Calculated properties

Formula & Symmetry & Method & Result \\
\hline
Zr₄Nb₄SiGe₃ & No. 107 & PBEsol & energy of formation -0.76 eV/atom \\
Ni(O₂)F & No. 20 & r2SCAN+U & field gradient Vzz (Ni) 6.87 ×10²¹ V/m²; field gradient's asymmetry (Ni) 0.22; quadrupole coupling size (Ni) 26.9 MHz; highest NQR line (Ni) 13.6 MHz; field gradient Vzz (O) 22.3 ×10²¹ V/m²; field gradient's asymmetry (O) 0.45 \\
MgSO4 & Cmcm & r2SCAN & rms displacement along one axis (O, 0 K) 5.7 pm; rms displacement along one axis (O, 300 K) 8.6 pm; rms displacement along one axis (Mg, 0 K) 5.3 pm; rms displacement along one axis (Mg, 300 K) 8.1 pm; rms displacement along one axis (S, 0 K) 3.9 pm; rms displacement along one axis (S, 300 K) 6.6 pm \\
Pm-3m TbMg(100) on P42/mnm CrO2(110) & - & r2SCAN+rVV10 & work of separation 5.45 J/m²; shortest distance across 2.11 Å; contact potential -3.18 eV \\